DFT results

Formula; Space group; Method; Remark; Magnetic moment [μB/formula unit]
V2Se3Te; P-6m2, No. 187; PBEsol+SOC; other calculations of this phase find no net moment; 1.85